Simulation summary

formula & symmetry & case & theory & remark & result & experimental value \\
\hline
Sb$_{2}$F$_{7}$ & P2$_{1}$/m & (010) slab, F-terminated, with Sb beneath, from the bulk band edges & hybrid DFT (HSE06) & - & surface ionisation energy 8.6 eV & - \\
RbCuO & I4/mmm & (001) slab, RbCuO-terminated, with RbCuO beneath, from the bulk band edges & DFT (r2SCAN) & - & conduction band minimum below the vacuum level 1.7 eV & - \\
diamond-cubic germanium & Fd$\bar{3}$m & - & r2SCAN+D4 & - & elastic constant C$_{33}$ 129 GPa; elastic constant C$_{44}$ 68.2 GPa; elastic constant C$_{66}$ 68.2 GPa & C44 = 68.3 GPa (diamond, 298 K, ultrasound) \\
LiAuO2 & I4122 & - & r2SCAN shifted to the HSE06 gap & - & optical absorption edge at 1 μm⁻¹ (direct transitions only) 3.32 eV; calculated absorption onset energy minus bandgap 0.08 eV; optical absorption edge at 10 μm⁻¹ (direct transitions only) 3.84 eV; α$_{dir}$(589 nm) 0.00 per μm; ideal solar cell efficiency for a 0.5 μm thick absorber with direct absorption only 2.1 % & - \\
Na$_{3}$Bi$_{2}$InS$_{6}$ & C2/m & - & DFT (r2SCAN) & - & S 3p orbital occupancy per atom 4.9; occupied S 3p band center relative to the valence band maximum -2.05 eV & - \\
Tl$_{2}$HgUI$_{6}$ & P1 & - & r2SCAN+U & - & electron effective mass for density of states calculations 12 m0; electron effective density of states (Nc) at 300 K 1.1e+21 cm⁻³; separation between the lowest conduction band and the next one of the same spin 0.27 eV; separation between E$_{c}$↑ and E$_{c}$↓ 1.11 eV; effective mass (holes) 4.4 m0; DOS effective mass m*$_{DOS}$ (holes) 4.4 m0 & - \\
Zr$_{7}$P$_{4}$ & C2/m & (010) slab, Zr$_{7}$P$_{4}$-terminated, with Zr$_{7}$P$_{4}$ beneath & DFT (r2SCAN) & - & surface energy γ 2.0 J m⁻² & - \\
CuMn4S8 & F-43m & - & DFT (r2SCAN) & - & ΔE$_{f}$ -0.8 eV per atom & - \\
MoRuIrO$_{6}$ & P3m1 & -0.5% biaxial strain in the (0001) plane & DFT (PBEsol) & without LO-TO splitting & highest Γ-point phonon frequency 600 cm^-1 & - \\
Al$_{5}$C$_{3}$N & P6$_{3}$/mmc & bromine in an interstitial position & the study of a defect (r2SCAN, against HSE06's band edges, with one trapped carrier's self-interaction removed) & - & E$_{f}$(defect) at E$_{F}$ = (E$_{V}$ + E$_{C}$)/2 for the most favorable chemical potentials 7.80 eV; interstitial E$_{f}$ at E$_{F}$ = E$_{g}$/2 (elemental chemical potential) 6.26 eV & - \\
cubic ZnS (110) deposited on Ba$_{2}$ZnN$_{2}$ (001) & - & - & r2SCAN+rVV10 & - & work of separation (WoS) 0.65 J m⁻²; d$_{min}$ (film–substrate) 1.83 Å; interface dipole 1.58 eV & - \\
Mo2C & Pbcn & - & optB88-vdW & - & ΔE$_{f}$ -0.2 eV per atom & formation enthalpy = -52.3 kJ/mol (orthorhombic, 298 K) \\